Computed values

## 1T-zirconium disulphide, (0001) surface, slab: large
the study of adsorption in HSE06+D4 (starting from r2SCAN's structures) results
remark: at this coverage
H adsorption energy (HSE06+D4): 0.92 eV
HSE06+D4 adsorption energy difference (H minus N): -0.786 eV

## triclinic Al18Zn7Mo9MgGe (space group P1, #1), (100) surface
the study of adsorption in HSE06+D4 (starting from r2SCAN's structures) results
remark: on one of two sides that nearly tie
H adsorption energy (HSE06+D4): -0.78 eV
HSE06+D4 adsorption energy difference (H minus N): 1.05 eV

## Zr3N4 (space group Pnma), (100) surface
the study of adsorption in HSE06+D4 (starting from r2SCAN's structures) results
remark: at this coverage
H adsorption energy (HSE06+D4): -0.84 eV